Simulation summary

1. AlN, -0.5% biaxial strain in the (0001) plane: PBE+D4 E(ε) − E(0) 0.812 meV atom⁻¹, direction-averaged in-plane stress σ_ip (positive for tension) -2.368 GPa
2. shandite-type Ni3Sn2S2 (space group #166), -1.2% uniaxial strain along [0001]: MACE-MPA-0 (machine-learned potential) E(ε) − E(0) 0.816 meV atom⁻¹, tension-positive uniaxial stress -1.340 GPa
3. stumpflite (PtSb), +1% biaxial strain in the (11-20) plane: PET-OMAD-S (machine-learned potential) E(ε) − E(0) 2.144 meV atom⁻¹, direction-averaged in-plane stress σ_ip (positive for tension) 1.675 GPa
4. cubic AlP, +2.4% uniaxial strain along [001]: PET-OMat-S (machine-learned potential) E(ε) − E(0) 3.438 meV atom⁻¹, tension-positive uniaxial stress 2.216 GPa
5. trigonal B2NP (space group #156), -1.5% biaxial strain in the (0001) plane: PET-OMat-S (machine-learned potential) E(ε) − E(0) 5.792 meV atom⁻¹, direction-averaged in-plane stress σ_ip (positive for tension) -7.197 GPa
6. trigonal ordered Cd0.5Hg0.5S (space group #156), -3.6% biaxial strain in the (10-10) plane: PBE E(ε) − E(0) 15.96 meV atom⁻¹, direction-averaged in-plane stress σ_ip (positive for tension) -2.615 GPa
7. rock-salt MgS (space group #225), +3% uniaxial strain along [001], other dimensions held: SevenNet-0 (machine-learned potential) E(ε) − E(0) 4.600 meV atom⁻¹, tension-positive uniaxial stress 2.602 GPa
8. O3-NaRhO2, -1.5% biaxial strain in the (0001) plane: PET-OMat-S (machine-learned potential) E(ε) − E(0) 4.534 meV atom⁻¹, direction-averaged in-plane stress σ_ip (positive for tension) -4.456 GPa
9. WC-type TaN, +2.25% uniaxial strain along [1-100], other dimensions held: PET-OMat-S (machine-learned potential) E(ε) − E(0) 10.73 meV atom⁻¹, tension-positive uniaxial stress 13.61 GPa
10. K2PdBr4 (space group P4/mmm), +3% uniaxial strain along [001]: PBEsol E(ε) − E(0) 1.480 meV atom⁻¹, tension-positive uniaxial stress 0.510 GPa
11. zinc-blende ZnS (space group #216), +2.4% biaxial strain in the (001) plane, other dimensions held: SevenNet-l3i5 (machine-learned potential) E(ε) − E(0) 10.47 meV atom⁻¹, direction-averaged in-plane stress σ_ip (positive for tension) 3.288 GPa
12. anatase TiO2 (space group #141), +4.5% biaxial strain in the (110) plane: GFN1-xTB (tight binding) E(ε) − E(0) 26.45 meV atom⁻¹, direction-averaged in-plane stress σ_ip (positive for tension) 8.802 GPa
13. rutile SnO2 (space group P42/mnm), +1% biaxial strain in the (001) plane: PBEsol E(ε) − E(0) 1.959 meV atom⁻¹, direction-averaged in-plane stress σ_ip (positive for tension) 2.764 GPa
14. cubic ZnO (space group #216), -0.75% biaxial strain in the (001) plane: PBEsol E(ε) − E(0) 0.452 meV atom⁻¹, direction-averaged in-plane stress σ_ip (positive for tension) -0.753 GPa
15. triclinic WO3 (space group #1), -1.5% biaxial strain in the (001) plane: PBE E(ε) − E(0) 2.774 meV atom⁻¹, direction-averaged in-plane stress σ_ip (positive for tension) -1.749 GPa
16. GaSb, +1.5% biaxial strain in the (110) plane, other dimensions held: PBE E(ε) − E(0) 4.571 meV atom⁻¹, direction-averaged in-plane stress σ_ip (positive for tension) 1.557 GPa
17. tetragonal TiSi3C4 (space group #115), +2% biaxial strain in the (001) plane: PET-OMat-S (machine-learned potential) E(ε) − E(0) 9.248 meV atom⁻¹, direction-averaged in-plane stress σ_ip (positive for tension) 6.403 GPa
18. LiF, +2% biaxial strain in the (111) plane, other dimensions held: PET-MAD-S 1.6 (machine-learned potential) E(ε) − E(0) 3.495 meV atom⁻¹, direction-averaged in-plane stress σ_ip (positive for tension) 3.332 GPa
19. YSc2N3 (space group C2/m), -0.5% biaxial strain in the (100) plane: PET-OMat-S (machine-learned potential) E(ε) − E(0) 0.848 meV atom⁻¹, direction-averaged in-plane stress σ_ip (positive for tension) -2.129 GPa
20. tetragonal RbCuScN2 (space group #115), +2% uniaxial strain along [100]: SevenNet-l3i5 (machine-learned potential) E(ε) − E(0) 1.750 meV atom⁻¹, tension-positive uniaxial stress 1.470 GPa
21. GaAs, +3% biaxial strain in the (111) plane, other dimensions held: bond-order (force field) E(ε) − E(0) 21.91 meV atom⁻¹, direction-averaged in-plane stress σ_ip (positive for tension) 4.845 GPa
22. zinc-blende Si0.5Ge0.5, -2.4% biaxial strain in the (001) plane: GFN1-xTB (tight binding) E(ε) − E(0) 10.23 meV atom⁻¹, direction-averaged in-plane stress σ_ip (positive for tension) -3.032 GPa
23. tetragonal Sc2InN3 (space group #139), +1.5% biaxial strain in the (001) plane: r2SCAN+rVV10 E(ε) − E(0) 5.905 meV atom⁻¹, direction-averaged in-plane stress σ_ip (positive for tension) 5.440 GPa
24. half-Heusler LiZnAs (space group #216), -3% biaxial strain in the (001) plane: TPSS E(ε) − E(0) 16.15 meV atom⁻¹, direction-averaged in-plane stress σ_ip (positive for tension) -3.899 GPa